First-principles data

[r2SCAN+rVV10] C4H4Ag2O4S (space group No. 14): energy above hull = 204 meV/atom, cohesive energy = 4.59 eV/atom, density = 3.75 g/cm³